[r2SCAN with HSE06 band edges] YScO2Se (P21/m, monoclinic), O vacancy defect (Vac_O), on the 2e position, fractional coordinates 0.97, 0.25, 0.1 (remark: further charges may be stable): charge-state transition level (2+/1+) referenced to the VBM = 1.87 eV, charge-state transition level (2+/1+) under the CBM = 1.38 eV, charge-state transition level (1+/0) referenced to the VBM = 2.22 eV, charge-state transition level (1+/0) under the CBM = 1.02 eV
[DD-RSH-CAM] SrCaSe2 (P4/nmm), Li on Sr's site (remark: further charges may be stable): charge-state transition level (1+/1-) referenced to the VBM = 0.46 eV, charge-state transition level (1+/1-) under the CBM = 3.17 eV
[hybrid DFT (HSE06)] Sr2MgSb2 (Cmc21, orthorhombic), Ni dopant on a Mg site (Ni_Mg): charge-state transition level (0/1-) referenced to the VBM = 0.54 eV, charge-state transition level (0/1-) under the CBM = 0.82 eV
[r2SCAN with HSE06 band edges] RbAg3S2 (C2/m, monoclinic), Cd dopant on an Ag site (Cd_Ag), crystallographic site 4i, (x, y, z) = (0.4, 0, 0.35): charge-state transition level (1+/0) referenced to the VBM = 1.12 eV, charge-state transition level (1+/0) under the CBM = 0.02 eV
[hybrid DFT (HSE06)] Ag3SbSe4 (Pmn21, orthorhombic), Sb antisite on the Ag site (Sb_Ag) (remark: further charges may be stable; From another starting structure this defect rearranged the whole cell, so a lower form exists, its energies are upper limits, and its levels may be wrong): charge-state transition level (2+/1+) referenced to the VBM = 0.82 eV, charge-state transition level (2+/1+) under the CBM = 0.06 eV, charge-state transition level (1+/0) referenced to the VBM = 0.86 eV, charge-state transition level (1+/0) under the CBM = 0.01 eV
[r2SCAN with HSE06 band edges] Gd2S3-type Y2O3, Li interstitial (Li_i): charge-state transition level (1+/0) referenced to the VBM = 4.26 eV, charge-state transition level (1+/0) under the CBM = 0.02 eV
[hybrid DFT (HSE06)] MgZnO2 (P3m1, trigonal), Cl dopant on an O site (Cl_O), 1a (0, 0, 0.61): charge-state transition level (1+/0) referenced to the VBM = 3.46 eV, charge-state transition level (1+/0) under the CBM = 0.08 eV
[hybrid DFT (HSE06)] Ga2Te5 (Cc, monoclinic), Te vacancy defect (Vac_Te), 4a (0.0, 0.24, 0.73) (remark: further charges may be stable): charge-state transition level (2+/0) referenced to the VBM = 0.09 eV, charge-state transition level (2+/0) under the CBM = 1.15 eV
[DD-RSH-CAM] K3NaTh2O6 (C2/c, monoclinic), Na vacancy defect (Vac_Na) (remark: further charges may be stable): charge-state transition level (0/1-) referenced to the VBM = 1.79 eV, charge-state transition level (0/1-) under the CBM = 5.27 eV
[hybrid DFT (HSE06)] tetragonal Zn2TiO4, Pr dopant on a Zn site (Pr_Zn), Wyck. 4c, x/a = 0.25, y/b = 0.25, z/c = 0.62 (remark: further charges may be stable; 4f levels left out): charge-state transition level (1+/0) referenced to the VBM = 3.73 eV, charge-state transition level (1+/0) under the CBM = 0.43 eV
[r2SCAN with HSE06 band edges] LaTaO4 (Cmc21, orthorhombic), Eu dopant on a La site (Eu_La) (remark: The perfect crystal gains by a distortion that a defect or a carrier set off in another calculation, so it is probably unstable at 0 K, and these numbers are for the undistorted form): charge-state transition level (0/1-) referenced to the VBM = 3.48 eV, charge-state transition level (0/1-) under the CBM = 1.44 eV
[hybrid DFT (HSE06)] CsNaTiO3 (Cmcm, orthorhombic), O vacancy defect (Vac_O), on the 8e position, fractional coordinates 0.29, 0, 0 (remark: further charges may be stable): charge-state transition level (2+/1+) referenced to the VBM = 3.25 eV, charge-state transition level (2+/1+) under the CBM = 1.91 eV, charge-state transition level (1+/0) referenced to the VBM = 3.76 eV, charge-state transition level (1+/0) under the CBM = 1.40 eV
[DD-RSH-CAM] 2H-SnS2, S vacancy defect (Vac_S) (remark: further charges may be stable): charge-state transition level (2+/1+) referenced to the VBM = 1.51 eV, charge-state transition level (2+/1+) under the CBM = 1.18 eV, charge-state transition level (1+/0) referenced to the VBM = 1.54 eV, charge-state transition level (1+/0) under the CBM = 1.15 eV
[r2SCAN with HSE06 band edges] Si2(CN2)N2 (Aea2, orthorhombic), N vacancy defect (Vac_N), 8b site (0.03, 0.09, 0.06) (remark: further charges may be stable): charge-state transition level (1+/0) referenced to the VBM = 2.94 eV, charge-state transition level (1+/0) under the CBM = 2.83 eV, charge-state transition level (0/1-) referenced to the VBM = 3.94 eV, charge-state transition level (0/1-) under the CBM = 1.83 eV
[hybrid DFT (HSE06)] Mg4TiN4 (P-1, triclinic), Ti vacancy defect (Vac_Ti): charge-state transition level (4+/2+) referenced to the VBM = 1.01 eV, charge-state transition level (4+/2+) under the CBM = 1.77 eV, charge-state transition level (2+/1+) referenced to the VBM = 1.82 eV, charge-state transition level (2+/1+) under the CBM = 0.96 eV
[hybrid DFT (HSE06)] c-Zr3N4 (I-43d, cubic), Li interstitial (Li_i): charge-state transition level (1+/0) referenced to the VBM = 1.56 eV, charge-state transition level (1+/0) under the CBM = 0.00 eV